DFT results

PBEsol predicts that ZnMg3F8 (space group C2/m, No. 12) has a volume of the unit cell of 267.0 Å³, a number of formula units Z of 2 and a volume per atom of 11.13 Å³.

r2SCAN+rVV10 predicts that LiBrF2 (space group C2/m, No. 12) has a volume of the unit cell (Z = 2) of 111.0 Å³.

PET-MAD-S 1.6 (machine-learned potential) predicts that RhNb (space group Cmmm, No. 65) has a volume of the unit cell of 126.5 Å³ and a number of formula units Z of 4.

MACE-MPA-0 (machine-learned potential) gives YSn (space group P21/m) a volume of the unit cell of 110.6 Å³ and a number of atoms in the cell of 4.

r²SCAN gives CsSbO3 (space group Pm-3m) a volume of the unit cell of 70.70 Å³ and a number of formula units Z of 1.

r2SCAN+rVV10 predicts that La5TlSe8 (space group I-4, No. 82) has a volume of the unit cell (28 atoms) of 759.9 Å³.

PBEsol predicts that ULi4Cs2O6 (space group P-3m1, No. 164) has a volume of the unit cell of 187.9 Å³, a number of formula units Z of 1 and a volume per atom of 14.46 Å³.

PET-OMat-S (machine-learned potential) gives WNb3O8 (space group C222, No. 21) a volume of the unit cell of 301.6 Å³ and a number of atoms in the cell of 24.